First-principles data

[r2SCAN] CuMgSr6 [Amm2]: density = 2.77 g/cm3
[r2SCAN] Cs6OCl4 [R-3c]: density = 3.69 g/cm3, ΔE vs. competing phases = -11 meV/atom, E_coh = 3.06 eV atom⁻¹
[r2SCAN] Al5Fe2Ge3 [Cm]: density = 4.67 g/cm3, ΔE vs. competing phases = 198 meV/atom, E_coh = 3.86 eV atom⁻¹, DOS at EF = 0.32 per eV per atom
[r2SCAN+rVV10] SnAg4Te5 [I-4]: density = 6.22 g/cm3, ΔE vs. competing phases = 73 meV/atom, E_coh = 2.91 eV atom⁻¹, DOS at EF = 0.53 per eV per atom
[r2SCAN+rVV10] 2H-NbS2 [P63/mmc]: density = 4.45 g/cm3, ΔE vs. competing phases = -2 meV/atom [expt.: density 4.41 g/cm³ (hexagonal)]
[r2SCAN] amorphous W55B40Ta5 (remark: a learned potential made the glass): density = 15.5 g/cm3
[r2SCAN] Pd4Zr3P3 [Pnma]: density = 8.32 g/cm3, ΔE vs. competing phases = -17 meV/atom, E_coh = 5.48 eV atom⁻¹, DOS at EF = 0.47 per eV per atom
[r2SCAN] Al2Fe3Th [Cmmm]: density = 7.58 g/cm3, ΔE vs. competing phases = 32 meV/atom, E_coh = 4.75 eV atom⁻¹, DOS at EF = 0.71 per eV per atom